Computed values

Ti2PdBi [P-3m1] by r2SCAN+rVV10 -> occupation n_3d per Ti atom 2.9, EF-referenced center of mass of the occupied Ti 3d partial DOS -1.45 eV, occupation n_4d per Pd atom 9.2, EF-referenced center of mass of the occupied Pd 4d partial DOS -3.88 eV, occupation n_6s per Bi atom 1.8, EF-referenced center of mass of the occupied Bi 6s partial DOS -10.62 eV
NaMnF4 [P2_1/c], (010)-oriented surface, terminated by F over F and NaMn, from the bulk band edges by HSE06 -> surface electron affinity χ 4.9 eV
Mn2Ir [Pnma] by r2SCAN -> N_3d(EF) of Mn in states/(eV·Mn atom) 0.31, N_5d(EF) of Ir in states/(eV·Ir atom) 0.49
Cmcm Nb2B3(010) on Pmc21 AlGaN2(010) [wurtzite (10-10)] by r2SCAN+rVV10 -> minimum atom–atom distance between film and substrate 2.44 Å, interfacial dipole energy 0.19 eV
Sc2CO [C2/c] by r2SCAN -> Bader volume averaged over Sc sites 9.1 Å3, Bader volume averaged over C sites 16.2 Å3, Bader volume averaged over O sites 13.2 Å3
TaVPt6 [Cmmm], +1.6% biaxial strain in the (001) plane by r2SCAN+D3(BJ) -> V/N 15 A^3/atom
ZrS2 [P6_3mc], valence-band holes by HSE06 + spin-orbit coupling -> peak τ-scaled power factor σS²/τ at 300 K 12 ×10¹⁰ W/(m K² s), peak τ-scaled power factor σS²/τ at 900 K 56 ×10¹⁰ W/(m K² s)
HfNTe [Pmmn] by HSE06 -> theoretical electronic band gap 0.0 eV